Within r2SCAN+rVV10, Ba2PF in P3m1, No. 156 is found to have a 5p orbital population per Ba atom (occupied states) of 6.0, a barium 5p band centre (filled states only, valence band top at zero) of -12.65 eV, a 3p orbital population per P atom (occupied states) of 4.8, a phosphorus 3p band centre (filled states only, valence band top at zero) of -0.33 eV, a 2p orbital population per F atom (occupied states) of 5.7 and a fluorine 2p band centre (filled states only, valence band top at zero) of -5.08 eV.

Within r2SCAN meta-GGA, Ti4Cr2C3P3 in C2/c, No. 15 is found to have a 3d orbital population per Ti atom (occupied states) of 2.9, a centre of gravity of the occupied Ti 3d states with respect to the Fermi energy of -3.07 eV, a 3d orbital population per Cr atom (occupied states) of 5.0, a centre of gravity of the occupied Cr 3d states with respect to the Fermi energy of -2.86 eV, a 2p orbital population per C atom (occupied states) of 3.4 and a centre of gravity of the occupied C 2p states with respect to the Fermi energy of -3.83 eV.

Ag2Br4Cl in C2/m, No. 12 was studied in r2SCAN+rVV10, where its 4d orbital population per Ag atom (occupied states) equals 9.8, its centre of gravity of the occupied Ag 4d states with respect to the Fermi energy equals -2.83 eV, its 4p orbital population per Br atom (occupied states) equals 5.2, its centre of gravity of the occupied Br 4p states with respect to the Fermi energy equals -2.45 eV, its 3p orbital population per Cl atom (occupied states) equals 5.4 and its centre of gravity of the occupied Cl 3p states with respect to the Fermi energy equals -3.08 eV.

Within r2SCAN meta-GGA, β-Si3N4 is found to have a 3p orbital population per Si atom (occupied states) of 1.1, a silicon 3p band centre (filled states only, valence band top at zero) of -5.44 eV, a 2p orbital population per N atom (occupied states) of 4.6 and a nitrogen 2p band centre (filled states only, valence band top at zero) of -4.13 eV.